Mg₈MoCd₇GaSn₁₅As₃₂ (P1)
functional: r²SCAN+rVV10
crystal density: 5.05 g cm⁻³
energy above the convex hull of competing phases: 42 meV atom⁻¹
cohesive energy per atom: 3.12 eV per atom

Au₄ZrO₄ (Immm)
functional: r2SCAN
crystal density: 10.91 g cm⁻³
energy above the convex hull of competing phases: 200 meV atom⁻¹
cohesive energy per atom: 4.52 eV per atom

Gd₅Si₃C (P6₃/mcm)
functional: r2SCAN
crystal density: 7.11 g cm⁻³

La₂AuScTe₅ (Cmc2₁)
functional: r²SCAN+rVV10
crystal density: 7.18 g cm⁻³